First-principles data

P1 Pd2 Sn1 Sr1 [I4mm, No. 107] was studied in hybrid DFT (HSE06), where its DOS within ~0.2 eV of E_F equals 0.305 states/eV per atom.
Within DFT-PBEsol, Ga1 In1 Lu4 N2 [P-6m2, No. 187] (in the Y4InGaN2 lattice) is found to have a DOS within ~0.2 eV of E_F of 0.503 states/eV per atom, a shear modulus (VRH average) of 52.95 GPa, an aggregate Young's modulus Y (VRH) of 126.4 GPa, an elastic constant C11 of 145.5 GPa, an elastic constant C12 of 35.75 GPa and an elastic constant C13 of 29.83 GPa.
Within hybrid DFT (HSE06), ScNi4Zn [F-43m] is found to have a DOS within ~0.2 eV of E_F of 0.391 states/eV per atom.
Ti2 Zn1 Zr2 [Cmmm, No. 65] (in the Zr2Ti2Ag lattice) was studied in DFT-PBEsol, where its DOS within ~0.2 eV of E_F equals 1.206 states/eV per atom, its shear modulus (VRH average) equals 33.67 GPa, its aggregate Young's modulus Y (VRH) equals 90.42 GPa, its Hill-averaged Poisson ratio equals 0.343, its polycrystalline P-wave velocity equals 4.818 km/s and its S-wave velocity of the polycrystalline material equals 2.358 km/s.
τ-MnAl [P4/mmm, No. 123] was studied in BEEF-vdW, where its DOS within ~0.2 eV of E_F equals 0.546 states/eV per atom, its mean Fermi velocity ⟨v_F⟩ equals 4.627 10⁵ m/s, its spin polarization near the Fermi level equals -40.70 % and its largest atomic spin magnetic moment equals 2.387 μB. Experimentally, MnAl (τ, P4/mmm) has an ordered moment of 1.94 μB (for Mn).
Within r2SCAN+SOC, Au3 Bi1 Te4 [C2/m, No. 12] (in the Ag3BiTe4 lattice) is found to have a DOS within ~0.2 eV of E_F of 0.343 states/eV per atom.
Within DFT (r2SCAN), C1 Ge2 Si5 [P3m1, No. 156] (external pressure of 6 GPa) is found to have a DOS within ~0.2 eV of E_F of 0.098 states/eV per atom.
Within r2SCAN+rVV10+SOC, Ir2 Mo1 Ti3 [Cmmm, No. 65] is found to have a DOS within ~0.2 eV of E_F of 0.369 states/eV per atom.
Cu1 Ga1 Mg1 [P-62m, No. 189] was studied in DFT (r2SCAN), where its DOS within ~0.2 eV of E_F equals 0.300 states/eV per atom.
Ag2 Cu1 S2 [P21/c, No. 14] was studied in vdW-DF, where its DOS within ~0.2 eV of E_F equals 0.455 states/eV per atom.
Within WC, HfPd2Te3Se3 [P3m1] (on the lattice of PtPd2Te3Se3) is found to have a DOS within ~0.2 eV of E_F of 0.506 states/eV per atom.
Al1 Sb1 [P63/mmc, No. 194] was studied in hybrid DFT (HSE06), where its DOS within ~0.2 eV of E_F equals 0.273 states/eV per atom and its mean Fermi velocity ⟨v_F⟩ equals 8.568 10⁵ m/s.
Fe1 Pd2 Rh1 [P4/mmm, No. 123] was studied in hybrid DFT (HSE06), where its DOS within ~0.2 eV of E_F equals 0.291 states/eV per atom, its spin polarization near the Fermi level equals -28.46 % and its largest atomic spin magnetic moment equals 3.607 μB.
Mg1 Ru2 Ti1 [P4/mmm, No. 123] (in the MgVRu2 lattice) was studied in MS-PBEl, where its DOS within ~0.2 eV of E_F equals 0.898 states/eV per atom and its mean Fermi velocity ⟨v_F⟩ equals 4.066 10⁵ m/s.
Within DFT (r2SCAN), WGeSi [I4mm] is found to have a DOS within ~0.2 eV of E_F of 0.103 states/eV per atom, a Drude ħω_p (rms average over x, y and z) of 2.628 eV, an intraband plasma frequency ω_p (E ∥ ab) of 2.526 eV, an unscreened plasma frequency along c of 2.822 eV, a bulk resistivity × MFP, directional mean of 51.28 10⁻¹⁶ Ω m² and an ab-plane ρ × λ of 55.05 10⁻¹⁶ Ω m².
Ba4 P1 Sb1 [P4/mmm, No. 123] was studied in DFT-PBEsol, where its DOS within ~0.2 eV of E_F equals 0.717 states/eV per atom, its shear modulus (VRH average) equals 10.96 GPa, its aggregate Young's modulus Y (VRH) equals 29.17 GPa, its elastic constant C11 equals 45.43 GPa, its elastic constant C12 equals 25.11 GPa and its elastic constant C13 equals 15.85 GPa.
Within DFT (r2SCAN), Li [Im-3m] is found to have a DOS within ~0.2 eV of E_F of 0.448 states/eV per atom and a mean Fermi velocity ⟨v_F⟩ of 9.100 10⁵ m/s.
The (110) surface of MgTiZn2 [Fm-3m] (6.7 Å film) was studied in HSE12, where its DOS within ~0.2 eV of E_F equals 0.292 states/eV per atom.
TiHfZr2 [Cmmm] was studied in hybrid DFT (HSE06), where its DOS within ~0.2 eV of E_F equals 1.123 states/eV per atom and its mean Fermi velocity ⟨v_F⟩ equals 4.831 10⁵ m/s.
Within BEEF-vdW, the (110) surface of Pt3 Zn2 [P4/mmm, No. 123] (6.0 Å thick film) (remark: doubtful) is found to have a DOS within ~0.2 eV of E_F of 0.586 states/eV per atom.
B1 Ir1 [P63/mmc, No. 194] was studied in rev-vdW-DF2, where its DOS within ~0.2 eV of E_F equals 0.149 states/eV per atom.
Cu2NiAl3 [P4/mmm] was studied in HSE12s, where its DOS within ~0.2 eV of E_F equals 0.151 states/eV per atom.
Within mBEEF, LaCuGaAl2 [Imm2] is found to have a DOS within ~0.2 eV of E_F of 0.270 states/eV per atom.
Ru7Ir [P-6m2] was studied in DFT (r2SCAN), where its DOS within ~0.2 eV of E_F equals 0.747 states/eV per atom.